At the r2SCAN+rVV10 level, cubic CuAu₃ (100)/orthorhombic Sr₃Sn₂O₇ (100) shows a shortest distance across of 1.86 Å and an interface dipole of 2.34 eV.
At the r2SCAN+rVV10 level, cubic VTc (110)/trigonal TiS₂ (0001) shows a shortest distance across of 2.31 Å and an interface dipole of -1.06 eV.
According to r2SCAN+rVV10, orthorhombic Ba₂In₂O₅ (100)/cubic BaSnO₃ (100) has a shortest distance across of 1.95 Å.
According to r2SCAN+rVV10, tetragonal TaNi₂ (001)/tetragonal ThOTe (001) has a shortest distance across of 2.40 Å and an interface dipole of 0.38 eV.
At the r2SCAN+rVV10 level, Pm-3m Ti3InN(110) on I41/amd TiO2(101) shows a shortest distance across of 1.85 Å and an interface dipole of -1.60 eV.
At the r2SCAN+rVV10 level, tetragonal Ni₃P (110)/orthorhombic Zn₂SnO₄ (001) [spinel (100)] shows a shortest distance across of 1.62 Å and an interface dipole of 0.50 eV.
At the r2SCAN+rVV10 level, Fm-3m NdTe(100) on Pnma Cd2GeAs4(001) shows a shortest distance across of 2.92 Å and an interface dipole of -1.58 eV.
According to r2SCAN+rVV10, cubic TbHg (110)/monoclinic ZnAs₂ (100) has a shortest distance across of 2.61 Å and an interface dipole of -0.31 eV.
According to r2SCAN+rVV10, cubic TiN (100)/tetragonal SrTiN₂ (001) has a shortest distance across of 2.41 Å and an interface dipole of 1.33 eV.
According to r2SCAN+rVV10, monoclinic CuAl (112̄)/cubic HfO₂ (110) has a shortest distance across of 1.82 Å and an interface dipole of 2.23 eV.
At the r2SCAN+rVV10 level, tetragonal NbGa₃ (001)/rhombohedral LaAlO₃ (011̄2) shows a shortest distance across of 1.97 Å.
At the r2SCAN+rVV10 level, trigonal AgScSe₂ (101̄2)/hexagonal LiO (101̄0) shows a shortest distance across of 2.08 Å.
At the r2SCAN+rVV10 level, hexagonal WC (101̄1)/orthorhombic ZnAs (010) shows a shortest distance across of 2.35 Å and an interface dipole of -0.43 eV.
According to r2SCAN+rVV10, hexagonal Ti (0001)/monoclinic Ag₂ZnSiS₄ (010) has a shortest distance across of 2.44 Å and an interface dipole of 0.259 eV.
According to r2SCAN+rVV10, orthorhombic Cr₃C₂ (101)/orthorhombic LaAsTe (101) has a shortest distance across of 2.38 Å and an interface dipole of 0.60 eV.
At the r2SCAN+rVV10 level, R-3c LaAlO3(01-12) on R-3m RbLaO2(10-14) shows a shortest distance across of 2.31 Å.